First-principles data

monolayer MoTe2/HfN(100) | r²SCAN+rVV10 | energy per unit area to separate the interface into unrelaxed slabs: 1.56 J m⁻² | height of the monolayer above the substrate surface: 3.02 Å | WF of the contact: 2.30 eV | vacuum level shift on adding the 2D layer: 1.93 eV
C12Fe8La21Sb7 (space group Fm-3m) | DFT (r2SCAN) | DOS at the Fermi level (SOC included): 0.44 per eV per atom
Tl3CdMn2F9 (space group P-3m1) | r²SCAN+U | electron eff. mass (ab plane): 0.57 m_0 | electron effective mass along [001]: 0.54 m_0
Cl6CsK2V (space group R3) | hybrid DFT (HSE06) | calculated band-gap energy: 3.14 eV
LiGaSeS (space group I212121), -1.5% biaxial strain in the (001) plane | CHGNet 0.3.0 (machine-learned potential) | strain energy per atom: 0.627 meV atom⁻¹ | average in-plane stress (tensile positive): -0.268 GPa
EuCmV2O8 (space group I-4m2) | DFT (r2SCAN) | M_tot: 0.00 μB per formula unit
Cu2Hf3Sc (space group P4mm) | DFT (r2SCAN) | saturation magnetization: 0.028 T | spin polarization of the density of states at the Fermi level: -23 %
Sm3SbO7 (space group Cmcm) | DFT (r2SCAN) | highest LO frequency of the IR-active modes: 718 cm⁻¹
hexagonal BN, Va_N–Va_B complex | PBE0 (remark: the host may rearrange around v_B–v_N(+2); the host may rearrange around v_B–v_N(+1)) | E(2+/1+) - E_VBM: 0.59 eV
CsF6GaSn (space group P1), uniaxial [001] strain of -3.6% | PET-MAD-S 1.6+D3(BJ) (machine-learned potential) (remark: doubtful: this method may have relaxed the cell to another structure than the given one; without LO-TO splitting) | highest phonon wavenumber at q = 0 (without LO–TO splitting): 570 cm⁻¹
Cu8Se11Si29 (space group Pmm2) | DFT (r2SCAN) | calculated band-gap energy: 0.00 eV
In12Pt7Sr2 (space group P-6) | DFT (r2SCAN) | mean Bader basin volume V_Bader of Sr: 19.6 Å^3 | mean Bader basin volume V_Bader of Pt: 26.4 Å^3 | mean Bader basin volume V_Bader of In: 19.3 Å^3
Ag2I4S (space group I4/m) | DFT (PBEsol) | C13: 9.50 GPa | C33: 33.44 GPa | C44: 6.26 GPa | Voigt-Reuss-Hill Poisson ratio ν_VRH: 0.245 | speed of sound (longitudinal, polycrystalline): 2.065 km/s | transverse sound velocity v_t of the polycrystalline aggregate: 1.200 km/s
CuLi4O6Te (space group C2) | r²SCAN shifted to the HSE06 gap | refractive index (589 nm, 10° from c): 1.76 | refractive index n at 34° from [100] (λ = 589 nm): 1.82 | n (E ∥ b, λ = 589 nm): 1.86
Bi3InTe6 (space group R3m) | hybrid DFT (HSE06) | calculated lowest direct bandgap: 0.95 eV | calculated band gap with SOC: 0.00 eV
CaO3Te (space group P21/c) | r²SCAN shifted to the HSE06 gap | refractive index extrapolated to infinite wavelength: 1.85 | high-frequency dielectric constant ε_∞: 3.43 | refractive index at 589 nm: 1.89 | long-wavelength birefringence: 0.078 | birefringence at 589 nm: 0.087 | Abbe number (ν_d): 29